Simulation summary

| crystal | space group | theory | specific heat at constant volume at 298 K [kJ/(kg K)] |
|---|---|---|---|
| Ca(ClO2)2 | Ccce, #68 | r2SCAN+rVV10 | 0.780 |
| KBe2(BO3)F2 | R-3c, #167 | r2SCAN | 0.902 |
| 15R-ZnS | R3m, #160 | r2SCAN | 0.461 |
| TlHoSe2 | R-3m, #166 | r2SCAN+rVV10 | 0.185 |
| Ca2MnInO5 | P21, #4 | r2SCAN+U | 0.551 |
| Ba3GaN3 | P63/m | r2SCAN | 0.294 |
| Na6CeO5 | I4mm, #107 | r2SCAN | 0.729 |
| Ca2BiSbO6 | R3, #146 | r2SCAN | 0.400 |
| AgPS2 | R-3, #148 | r2SCAN | 0.440 |
| NaLiTe | Pnma, #62 | r2SCAN+rVV10 | 0.442 |
| Al2Si2O5(OH)4 | P1 | r2SCAN+rVV10 | 0.921 |
| H3PO4 | P21/c, #14 | r2SCAN+rVV10 | 0.960 |